{"compound": "ordered AlSb0.5P0.5", "space_group": "P-4m2", "method": "DFT-LDA", "formation energy referenced to the F-43m phases of AlSb and AlP [meV atom⁻¹]": 69.20}